orthorhombic Al2SeO6 (Pnnm, no. 58) was studied in r²SCAN shifted to the HSE06 gap, where its long-wavelength refractive index equals 1.82, its ε∞ equals 3.31, its n at 589 nm equals 1.84, its long-wavelength birefringence equals 0.093, its birefringence (λ = 589 nm) equals 0.097 and its Abbe number equals 56.
fluorite-type PtIn2 (uniaxial strain ε = +1.5% along [110]) was studied in r2SCAN (remark: without LO-TO splitting), where its highest Γ-point phonon frequency equals 138 1/cm.
KS2AtO8 (C2/m) was studied in r2SCAN, where its potassium 3p occupation number per atom equals 6.0, its occupied K 3p band centre relative to the VBM equals -10.94 eV, its sulfur 3p occupation number per atom equals 1.2, its occupied S 3p band centre relative to the VBM equals -6.30 eV, its astatine 6p occupation number per atom equals 3.2 and its occupied At 6p band centre relative to the VBM equals -2.73 eV.
monoclinic La4Ir2Au5 (P2/m, no. 10) was studied in r2SCAN, where its spectral width of the hyperbolic regime equals 0.00 eV and its interband ε2 averaged over 800–2500 nm equals 32.
Within r2SCAN, monoclinic Mg2NiGa2 (C2/m, no. 12) is found to have a reflectance at a wavelength of 450 nm of 56 %, a reflectance at a wavelength of 550 nm of 57 %, a reflectance at a wavelength of 633 nm of 64 % and a reflectance at a wavelength of 650 nm of 65 %.
Mg2Co3CrS8 (R-3m) was studied in r2SCAN, where its distance between the nearest cobalt and sulfur atoms equals 2.29 angstrom, its distance between the nearest chromium and sulfur atoms equals 2.39 angstrom and its distance between the nearest magnesium and sulfur atoms equals 2.40 angstrom.
Within r²SCAN+rVV10, triclinic Rh2Ge3Te3 (P-1, no. 2) is found to have a net magnetic moment μ of 0.00 μB/atom.
monoclinic C4H12N2S2Zn (C2/c, no. 15) was studied in r²SCAN+rVV10, where its distance between the nearest nitrogen and hydrogen atoms equals 1.02 angstrom, its distance between the nearest hydrogen and carbon atoms equals 1.09 angstrom, its distance between the nearest carbon and sulfur atoms equals 1.84 angstrom and its distance between the nearest nitrogen and zinc atoms equals 2.05 angstrom.
A Cd-site vacancy in tetragonal ordered CdSn0.5Si0.5P2 (I-4, no. 82) (Wyckoff 2c, x = 0, y = 0.5, z = 0.25, in the chemical potential limit that most favors the defect) was studied in r²SCAN with HSE06 band edges, where its formation energy at the VBM for charge state -1 equals 3.01 eV and its formation energy at the VBM for charge state -2 equals 3.70 eV.
Within r2SCAN, orthorhombic ScZr3 (Pmm2, no. 25) is found to have an absorption cross section per unit volume of a small sphere in water from 400 to 700 nm of 13 μm²/μm³ and an absorption cross section per unit volume of a small sphere in water from 700 to 1350 nm of 4.5 μm²/μm³.
tetragonal Mg2Ir2AgZn5 (P4/mbm, no. 127) was studied in r2SCAN, where its reflectance at a wavelength of 450 nm equals 48 %, its reflectance at a wavelength of 550 nm equals 56 %, its reflectance at a wavelength of 633 nm equals 62 % and its reflectance at a wavelength of 650 nm equals 62 %.
Within r2SCAN, tetragonal ScMgSn2 (P4/mmm, no. 123) is found to have an average Bader volume of Sc of 13.4 Å3, an average Bader volume of Mg of 7.5 Å3 and an average Bader volume of Sn of 34.9 Å3.
Within r²SCAN+rVV10, rhombohedral SrYbPBr (R3m, no. 160) is found to have a distance between the nearest ytterbium and phosphorus atoms of 2.80 angstrom, a distance between the nearest strontium and phosphorus atoms of 2.97 angstrom and a distance between the nearest ytterbium and bromine atoms of 3.15 angstrom.
hexagonal Zr3Pt2AuAl3 (P-62m, no. 189) was studied in r2SCAN, where its electric field gradient Vzz at Zr equals 9.18 ×10²¹ V/m², its zirconium electric field gradient (EFG) asymmetry parameter equals 0.75, its Zr quadrupolar coupling magnitude equals 39.1 MHz, its highest pure quadrupole resonance frequency of zirconium equals 10.8 MHz, its electric field gradient Vzz at Al equals -1.08 ×10²¹ V/m² and its aluminum electric field gradient (EFG) asymmetry parameter equals 0.31.
Within PBEsol, rhombohedral Ca3Ni8Pt (R-3m, no. 166) is found to have a shear modulus μ of 58 GPa and a Young's modulus of 151 GPa.
Within r2SCAN, cubic TaMnFeGe (F-43m, no. 216) (temp. 600 K) is found to have a median heat-carrier MFP of 22 nm, a median phonon group velocity (heat-carrying modes) of 2.9 km s⁻¹ and a τ_median of heat-conducting phonons of 7.0 ps.
Within r²SCAN+U, ZnNi3O7 (R-3) is found to have an elastic constant C11 of 344 GPa, an elastic constant C12 of 102 GPa, an elastic constant C13 of 64.2 GPa, an elastic constant C33 of 119 GPa, an elastic constant C44 of 15.6 GPa and an elastic constant C14 of -1.5 GPa.
orthorhombic LaMgPdZn2 (Imm2, no. 44) was studied in r2SCAN, where its perceptual lightness L* equals 83, its CIELAB a* (+ red, − green) equals -4, its yellowness (b*) equals 8 and its metric chroma C*ab equals 9.
Within HSE06, an Al-site vacancy in trigonal AlSiSe3 (P-31m, no. 162) (remark: further charges may be stable) is found to have an ε(0/−1) − Ev of 0.59 eV, an Ec − ε(0/−1) of 1.92 eV, an ε(−1/−2) − Ev of 1.31 eV, an Ec − ε(−1/−2) of 1.20 eV, an ε(−2/−3) − Ev of 1.74 eV and an Ec − ε(−2/−3) of 0.77 eV.
Within r²SCAN+U, melilite Sr2CoGe2O7 is found to have a specific isochoric heat capacity cv at T = 298 K of 0.471 kJ/(kg K).
Within HSE06, Ca2CdBi2 (Cmc21) (remark: without spin-orbit coupling) is found to have a calculated Eg of 0.41 eV.
NaScTe2 (R-3m) was studied in PBEsol, where its formation enthalpy equals -1.18 eV/atom.
rhombohedral Rb3TaPo3Se (R3m, no. 160) was studied in r²SCAN+rVV10, where its in-plane (ab) hole effective mass equals 0.57 m_0 and its hole effective mass along the c axis equals 1.7 m_0.
Within r²SCAN+D3(BJ), monoclinic K2AcLaTe4 (P2/m, no. 10) is found to have a formation enthalpy of -1.77 eV/atom.
Within HSE06 with spin–orbit coupling, mobile electrons in orthorhombic CsBePO4 (Pnma, no. 62) is found to have a 900 K Seebeck coefficient when doped to 1e+18 carriers per cubic centimeter of -542 μV K⁻¹, a 900 K Seebeck coefficient when doped to 1e+19 carriers per cubic centimeter of -345 μV K⁻¹ and a 900 K Seebeck coefficient when doped to 1e+20 carriers per cubic centimeter of -163 μV K⁻¹.
Within r2SCAN, hexagonal La3Ge5 (P-62c, no. 190) is found to have a ħω_p (intraband, unscreened) of 2.49 eV, a minimum Drude plasma frequency over polarization directions of 1.26 eV, a lowest plasmon energy of 13.77 eV, a solar energy absorption of an opaque layer of 47 %, a luminous transmittance T_lum for a 10 nm thin film of 23 % and a spectral width of the hyperbolic regime of 0.00 eV.
tetragonal VCu6In (P4/mmm, no. 123) was studied in LDA (remark: not the ground state), where its calculated Eg equals 0.00 eV.
A neutral Al-site vacancy (next to 2 As and 2 P) in orthorhombic ordered Ga0.75Al0.25P0.75As0.25 (Pmm2, no. 25) (32-atom simulation cell, with respect to the elemental phases) was studied in SevenNet-l3i5 (machine-learned potential), where its E_f equals 3.32 eV.
Within r²SCAN+rVV10, a neutral Ag-site vacancy in tetragonal KAg2Te2 (I4/mmm, no. 139) is found to have a total magnetic moment change ΔM upon vacancy formation of 0.00 μ_B.
Within r²SCAN+rVV10, triclinic KTeI3 (P1, no. 1) is found to have an occupied I 5p band centre relative to the VBM of -1.63 eV.
monoclinic LaMg11Cu (C2/m, no. 12) was studied in r2SCAN, where its ε2^inter(0.5 eV) equals 109, its ε2^inter(0.75 eV) equals 72, its ε2^inter(1 eV) equals 52, its ε2^inter(1.25 eV) equals 46, its ε2^inter(1.5 eV) equals 40 and its ε2^inter(2 eV) equals 17.
The (0001) surface of Cs2RbO (P-3m1) was studied in r²SCAN+rVV10, where its surface energy equals 0.07 J/m2.